BaPd3As in P4/nmm, no. 129 was studied in DFT (r2SCAN), where its energy above hull equals 30 meV/atom, its cohesive energy equals 4.18 eV/atom, its states at Fermi level equals 0.53 per eV per atom, its unenhanced Sommerfeld coefficient equals 6.30 mJ/(mol K²) and its density equals 8.50 g/cm³.